{"formula": "NiCu2N2F4", "sg": "P2/m, No. 10", "xc": "r²SCAN+rVV10", "unit-cell volume (Z = 1) [Å³]": 108.2, "volume per atom [Å³]": 12.02}
{"formula": "CsO4I", "sg": "F-43m, No. 216", "xc": "LDA", "unit-cell volume [Å³]": 521.1, "number of atoms in the cell": 24}
{"formula": "Al2In3As4Sb", "sg": "Imm2, No. 44", "xc": "PBEsol", "unit-cell volume [Å³]": 542.0, "number of formula units Z": 2}
{"formula": "Ge3Si6C", "sg": "R3m, No. 160", "xc": "r2SCAN", "unit-cell volume (hexagonal axes, Z = 3) [Å³]": 566.2}